isotropic Eliashberg theory in r²SCAN predicts that cubic Sc₈O₆N (Fm3̄m, cubic) (spin-orbit: if heavy) has a Tc (iso. Eliashberg, r2SCAN, incl. any SOC correction) of 3.3 K.